Simulation summary

r²SCAN run on BaTaNF4 in P4, No. 75 finished: magnetic moment = 0.00 μB/formula unit
r²SCAN run on Rb2HgS2 in Ibam, No. 72 finished: total magnetic moment per formula unit = 0.00 μB
PBEsol+SOC run on NdAlSi2 in P-3m1, No. 164 (remark: another spin order may be lower) finished: net magnetisation = 3.37 μB per formula unit
r²SCAN run on Sr2ZnP2 in Ibam finished: total magnetic moment per formula unit = 0.00 μB
HSEsol run on Sr2P2Se6 in P21/c, No. 14 finished: net magnetic moment = 0.00 μB/formula unit
r2SCAN+rVV10 run on SiAs2Se5 in P63/mmc finished: total spin moment per formula unit = 0.00 μB
r²SCAN run on Ti4Au5C3 in P63/mmc, No. 194 finished: magnetic moment per formula unit = 0.00 μB
r²SCAN run on TlBaBiTeO6 in P4/nmm, No. 129 finished: magnetic moment = 0.00 μB per formula unit
r2SCAN+U+rVV10 run on CrAsO4 in Cmmm finished: magnetic moment per formula unit = 0.00 μB
r²SCAN run on TbInSiO5 in P212121, No. 19 (remark: 4f moments left out) finished: magnetic moment per formula unit = 0.00 μB
GGA-PBEsol run on Mg2Cu3O5 in Imm2, No. 44 (remark: doubtful; another spin order may be lower) finished: total spin moment = 2.71 μB/formula unit
r²SCAN run on Na2GeO3 in Cmc21, No. 36 finished: net moment = 0.00 μB/formula unit